## silver indium ditelluride (P-4m2, no. 115)
DFT-LDA results
remark: doubtful: it includes the strain energy of another functional's geometry
structural energy difference relative to the I-42d form: 8.67 meV/atom